{"formula": "FeCuZn2", "sg": "R-3m", "xc": "r2SCAN", "imaginary part of the interband dielectric function at 3 eV": 14, "imaginary part of the interband dielectric function at 5 eV": 6.3}
{"formula": "orthorhombic LaYCuSi3", "sg": "Fmmm, No. 69", "xc": "r2SCAN", "λ at the reflectance dip [nm]": 520, "R at the reflectance dip [%]": 42}
{"formula": "orthorhombic MoCu3RuNi3", "sg": "Aem2, No. 39", "xc": "SevenNet-0 (machine-learned potential)", "mean atomic volume [Å³ per atom]": 12.3}
{"formula": "cubic Ga4Sb3As", "sg": "P-43m, No. 215", "xc": "r²SCAN+rVV10", "single-axis rms displacement u_rms (Ga, 0 K) [Å]": 0.045, "single-axis rms displacement u_rms (Sb, 0 K) [Å]": 0.038, "single-axis rms displacement u_rms (As, 0 K) [Å]": 0.042}
{"formula": "tetragonal Pt5NiSnSi2", "sg": "I-4m2, No. 119", "xc": "PET-OMat-S (machine-learned potential)", "mean atomic volume [Å³ per atom]": 16.7}
{"formula": "orthorhombic La2Mg4CoRh", "sg": "Amm2, No. 38", "xc": "r²SCAN with spin–orbit coupling", "total spin magnetisation (μ₀M_spin) [T]": 0.09}
{"formula": "moganite (silica)", "case": "As_Si center, Wyckoff position 8f (0.17, 0.25, 0.15)", "xc": "r²SCAN with HSE06 band edges", "photoluminescence linewidth at 300 K for recombination of a valence-band hole with the defect in charge state 0 [eV]": 0.99}
{"formula": "AgH2SO5", "sg": "P-1", "case": "neutral Ag vacancy (site 2 of 2), 36-atom cell, from the pure elements", "xc": "r2SCAN", "formation energy E_f [eV]": 2.02}
{"formula": "monoclinic Sr3Pt2Ga4", "sg": "C2/m, No. 12", "xc": "r2SCAN", "worst-axis ρ_0λ [×10⁻¹⁶ Ω m²]": 23.9}
{"formula": "rhombohedral HfZrGe2", "sg": "R-3m, No. 166", "xc": "r2SCAN", "5d-projected electron count per Hf site in the occupied bands": 3.0, "centroid of the occupied Hf 5d PDOS (E_F = 0) [eV]": -2.70, "4d-projected electron count per Zr site in the occupied bands": 3.0, "centroid of the occupied Zr 4d PDOS (E_F = 0) [eV]": -2.49, "4s-projected electron count per Ge site in the occupied bands": 1.3, "centroid of the occupied Ge 4s PDOS (E_F = 0) [eV]": -8.82}
{"formula": "monoclinic sodium aluminum tungstate", "sg": "C2/c, No. 15", "case": "300 K", "xc": "r2SCAN", "cubic force at classical thermal amplitudes (% of harmonic)": 14, "four-phonon percentage of the total scattering rate of heat-carrying phonons": 23, "wave-like tunneling share of κ_L in percent": 25}
{"formula": "MgIn2S4", "sg": "I-42m", "xc": "r²SCAN+rVV10", "single-axis rms displacement u_rms (Mg, 298 K) [Å]": 0.123, "single-axis rms displacement u_rms (In, 298 K) [Å]": 0.113, "single-axis rms displacement u_rms (S, 298 K) [Å]": 0.116}
{"formula": "ScSbO4", "sg": "P21/c", "case": "at 600 K", "xc": "r2SCAN", "cubic force at classical thermal amplitudes (% of harmonic)": 19, "four-phonon percentage of the total scattering rate of heat-carrying phonons": 6, "wave-like tunneling share of κ_L in percent": 6}
{"formula": "cubic Au(111) on top of cubic Li3Sb(111), fit 2", "xc": "r²SCAN+rVV10", "smallest cross-interface atomic separation [Å]": 2.50, "interface dipole [eV]": 2.45}
{"formula": "tetragonal CdZnTe2(001) [zincblende (100)]/tetragonal CdSnAs2(100), fit 3", "xc": "r²SCAN+rVV10", "remark": "not checked against measurements", "valence band lineup (CdZnTe2 measured from CdSnAs2) [eV]": 0.18, "conduction band lineup (CdZnTe2 measured from CdSnAs2) [eV]": 1.29}
{"formula": "I41/a BaAu2O4(112) on F-43m ZnS(110)", "xc": "r²SCAN+rVV10 with HSE06 band edges", "valence band lineup (BaAu2O4 measured from ZnS) [eV]": -0.34, "conduction band lineup (BaAu2O4 measured from ZnS) [eV]": -0.74}
{"formula": "monoclinic BaSr2Al2Sb4", "sg": "C2/m, No. 12", "xc": "r²SCAN+rVV10", "color coordinate L*": 69, "CIE a*": 3, "b* value": -4, "C*": 5}
{"formula": "tetragonal Co2ZnSi", "sg": "P4/mmm, No. 123", "xc": "optPBE-vdW", "remark": "doubtful: it includes the strain energy of another functional's geometry", "ΔE_f [eV per atom]": -0.28}
{"formula": "monoclinic Bi2ZnO4", "sg": "C2/m, No. 12", "xc": "r2SCAN", "electron band mass [m₀]": 0.53}
{"formula": "ErCuS2", "sg": "Pnma", "xc": "r2SCAN", "frequency of the most intense IR-active phonon [cm-1]": 194, "maximum IR mode intensity [km/mol]": 503, "infrared intensity sum [km/mol]": 1423, "highest LO frequency of the IR-active modes [cm-1]": 372}
{"formula": "cubic ScNiAs", "sg": "F-43m, No. 216", "xc": "PBEsol", "total (electronic + ionic) dielectric constant": 20.8}
{"formula": "amorphous Al35Zn34In31 oxide", "xc": "r2SCAN", "remark": "a learned potential made the glass", "ε(0)": 11.594}
{"formula": "P2/c Lu2WO6(101) on P4/mbm KAlF4(001)", "xc": "r²SCAN+rVV10", "separation work [J/m²]": 0.270, "smallest cross-interface atomic separation [Å]": 2.67, "interface dipole [eV]": 0.685}
{"formula": "tetragonal W2Rh9Pt", "sg": "P4/mmm, No. 123", "xc": "r2SCAN", "average net Bader charge per W atom [e]": 1.15, "average net Bader charge per Rh atom [e]": -0.21, "average net Bader charge per Pt atom [e]": -0.39}
{"formula": "monoclinic HfZr2S6", "sg": "C2/m, No. 12", "xc": "r²SCAN+rVV10", "modulus of the zirconium nuclear quadrupole coupling e²Qq/h [MHz]": 2.60, "highest-frequency Zr NQR line [MHz]": 0.781}
{"formula": "tetragonal In2GaF5", "sg": "I4mm, No. 107", "xc": "r²SCAN+rVV10", "5s-projected electron count per In site in the occupied bands": 1.7, "VBM-referenced center of mass of the occupied In 5s partial DOS [eV]": -1.44, "5p-projected electron count per In site in the occupied bands": 0.5, "VBM-referenced center of mass of the occupied In 5p partial DOS [eV]": -3.51, "4s-projected electron count per Ga site in the occupied bands": 0.4, "VBM-referenced center of mass of the occupied Ga 4s partial DOS [eV]": -7.72}
{"formula": "tetragonal La2PdCu3Al4", "sg": "P-4m2, No. 115", "xc": "r2SCAN", "DOS at E_F [per eV per atom]": 0.70}
{"formula": "monoclinic NbAsP", "sg": "Cm, No. 8", "xc": "PBEsol", "ΔE_f [eV per atom]": -0.68}
{"formula": "orthorhombic Lu2AlSi2", "sg": "Immm, No. 71", "xc": "r2SCAN", "ΔE_f [eV per atom]": -0.74}
{"formula": "cubic Sc3Ga5O12", "sg": "Ia-3d, No. 230", "case": "H_i center, at the chemical potential limit most favorable to the defect", "xc": "r²SCAN with HSE06 band edges", "formation energy ΔE_f with the Fermi level at the center of the bandgap [eV]": 0.84}
{"formula": "monoclinic barium peroxide", "sg": "C2/c, No. 15", "xc": "r2SCAN", "ΔE_f [eV per atom]": -2.06, "measured": "BaO2 (I4/mmm): formation enthalpy = -629.7 kJ/mol (298 K)"}
{"formula": "monoclinic AgGaTeSe", "sg": "Cc, No. 9", "xc": "r²SCAN and r²SCAN+rVV10", "refractive index for light polarized at θ = 61° from z and φ = 180° from x": 2.970, "refractive index for light polarized along the b axis": 2.980, "refractive index for light polarized at θ = 29° from z and φ = 0° from x": 3.000}